Calculated properties

TiNb2C3 [C2/m], dilute P solute; DFT-r2SCAN; solution energy of P on the C site 1.26 eV; C-site substitutional solution enthalpy of P at solute saturation 2.35 eV; P_C defect relaxation volume ΔV_rel 10.1 Å³